Computed values

- NbTe4 in P4/ncc: r2SCAN+rVV10 bulk modulus 42 GPa